crystal	symmetry	theory	remark	net magnetic moment [μB per formula unit]
In3 Ni1 O6	Pcca	r²SCAN+U	the magnetic order is undecided	1.0
Mo3Co3Ni2	Pmm2	r²SCAN	another spin order may be lower	5.05
Fe4 K1 S5	C2/m	r²SCAN	-	0.00
O4 Sr2 Ta1	I4/mmm	r²SCAN	-	0.00
Ag4 Se4 Si1	P4̄3m	r²SCAN	-	0.00
F1 N1 Zr1	P3m1	rev-vdW-DF2	-	0.00
Co1 S2 Zn1	Cm	GGA-PBEsol	-	0.00
Bi1 Cr1 O3	R3m	r²SCAN+U	-	0.00
CsRuO3	P-6m2	r²SCAN+rVV10	-	1.0
O4 Se1 V1	P2₁/c	r²SCAN+U	-	1.00
rocksalt CrTe	-	r²SCAN	-	4.0
Au1 Br2 Rb1	I4̄2m	r²SCAN+rVV10	-	0.00
Ba1 Mo1 O4	I4₁/amd	r²SCAN	-	0.00
S2 Te1 Tl1	C2/m	GGA-PBE	-	0.00
Fe7 Ni2	P3̄m1	r²SCAN	-	21.40
Cl6 Co2 Cu1	C2/c	r²SCAN+U+rVV10	-	0.00